DFT results

rhombohedral Pd$_{3}$Pt [#166] by PBEsol (remark: without LO-TO splitting) -> ω$_{max}$(Γ) 229 cm⁻¹
orthorhombic PdSr$_{3}$As$_{4}$ [#71], +2.4% biaxial strain in the (001) plane by r2SCAN (remark: without LO-TO splitting) -> ω$_{max}$(Γ) 221 cm⁻¹
monoclinic yttrium fluoroselenide [#12] by rev-vdW-DF2 (remark: without LO-TO splitting) -> ω$_{max}$(Γ) 346 cm⁻¹
tetragonal Cu$_{6}$TiIr [#123] by PET-MAD-S 1.6 (machine-learned potential) (remark: without LO-TO splitting) -> ω$_{max}$(Γ) 255 cm⁻¹
monoclinic Y$_{4}$N$_{2}$Te$_{2}$S [#12] by r2SCAN (remark: without LO-TO splitting) -> ω$_{max}$(Γ) 645 cm⁻¹
orthorhombic zinc metasilicate [#72], +2% uniaxial strain along [001], other dimensions held by r2SCAN+D3(BJ) (remark: without LO-TO splitting) -> ω$_{max}$(Γ) 1076 cm⁻¹
SrGaAlTe4 [P4/nbm] by PBEsol (remark: without LO-TO splitting) -> ω$_{max}$(Γ) 323 cm⁻¹
tetragonal Zn$_{6}$CuMn [#123], +1% biaxial strain in the (001) plane by r2SCAN (remark: without LO-TO splitting) -> ω$_{max}$(Γ) 222 cm⁻¹
monoclinic BiGdO$_{4}$ [#14] by r2SCAN (remark: without LO-TO splitting) -> ω$_{max}$(Γ) 659 cm⁻¹
tetragonal Ga$_{2}$WOF$_{5}$ [#107] by PET-OMat-S (machine-learned potential) (remark: without LO-TO splitting) -> ω$_{max}$(Γ) 864 cm⁻¹
InAl3N3As [R3m], +0.75% biaxial strain in the (0001) plane by PBEsol (remark: doubtful: the k-mesh, or the interpolation on it, may be too coarse; without LO-TO splitting) -> ω$_{max}$(Γ) 717 cm⁻¹